Computed values

BaBi<sub>2</sub>O<sub>4</sub> (R-3m); SevenNet-0+D3(BJ) (machine-learned potential); cell volume V (hexagonal axes, 21 atoms): 433.8 Å³; volume per atom: 20.66 Å³
Ca<sub>2</sub>WO<sub>5</sub> (C2); DFT (r2SCAN); volume of the unit cell: 240.5 Å³; number of formula units Z: 2
K<sub>3</sub>Fe<sub>2</sub>Cl<sub>9</sub> (Cm); r2SCAN+U+rVV10; unit-cell volume: 689.1 Å³; number of atoms in the cell: 28
GeSiO<sub>4</sub> (P2); SevenNet-l3i5 (machine-learned potential); unit-cell volume: 249.0 Å³; number of atoms in the cell: 18
Cr2(SO4)3 (R-3); DFT (r2SCAN); unit cell volume (hexagonal axes): 1262 Å³; number of atoms in the cell: 102
Rb<sub>2</sub>BiSbO<sub>4</sub> (C2); CHGNet 0.3.0+D3(BJ) (machine-learned potential); cell volume: 327.8 Å³; number of atoms in the cell: 16; volume per atom: 20.49 Å³
YScCu (I4mm); AM05; conventional cell volume: 129.4 Å³; number of formula units Z: 2
TiGaSb (P4/nmm); DFT (r2SCAN); volume of the conventional unit cell: 115.5 Å³; number of atoms in the cell: 6